Computed values

With HSE06@PBE, we obtain for tetragonal PbCaLi₂O₄ in No. 121 (on the lattice of Li2CaGeO4) a calculated Eg (direct) of 3.225 eV.
Calculations on MgO: MgO with 1 B, 1 O and 2 H added, and 2 Mg removed, in charge state −1, structure 67a76a with PBEsol yield an energy referenced to the starting point of -1.06 eV.
Calculations on In2HfF6 in P-3m1 with PBE yield a volume of 24.8 Å^3/atom.
Calculations on hexagonal ScHBr₂ in No. 194 with r2SCAN+rVV10 yield a formation energy per atom of -1.53 eV/atom.
With r2SCAN+D4, we obtain for monoclinic C₃O₃N₃Br₃ in No. 8 a formation energy per atom of -0.23 eV/atom.
Calculations on tetragonal CaSb₂O₄ in No. 135 with r2SCAN yield a net magnetic moment μ of 0.00 μB/atom.
Calculations on AuBeSb in P63mc with HSE03 yield a calculated energy gap of 0.00 eV.
Calculations on hexagonal Sn₂Cu₃Pd₃ in No. 187 with MACE-MPA-0 (machine-learned potential) yield a bulk elastic modulus of 114 GPa.
Experimentally, unstrained CaSe (NaCl structure, Fm-3m) has a smallest direct gap of 4.9 eV (2 K, at X). With GW (G0W0 from PBE), we obtain for CaSe in Fm-3m (on the lattice of CaS) a calculated Eg (direct) of 4.247 eV.
Calculations on tetragonal MnCs₃F₅ in No. 123 with r2SCAN+U yield a largest local moment of 4.25 μ_B, a μ0M of 0.00 T and an energy change from FM to the most stable non-FM ordering of -18 meV per magnetic atom.
Calculations on tetragonal AlLiSiTe₄ in No. 82 with r2SCAN+rVV10 yield a volume of 30.5 Å^3/atom.
Calculations on orthorhombic In₂TeS in No. 59 with r2SCAN+rVV10 yield a volume of 31.7 Å^3/atom.
As measured, BeS (F-43m) has a density of 2.36 g/cm³ (ZnS type) and a cohesive energy of 199.7 kcal/mol. Calculations on zinc-blende BeS in F-43m with r2SCAN+rVV10 yield a crystal density of 2.38 g/cm3, a signed distance to the hull of all other phases (positive above) of -1237 meV per atom and a cohesive energy of the solid of 4.72 eV/atom.
With r2SCAN, we obtain for hexagonal PtBaNaH₃ in No. 194 a net magnetic moment μ of 0.00 μB/atom.
Calculations on monoclinic AgRa₂O₃ in No. 12 with r2SCAN yield a formation energy per atom of -1.90 eV/atom.
With HSE06, we obtain for cubic ReTeS in No. 216 a calculated min. direct gap of 1.15 eV.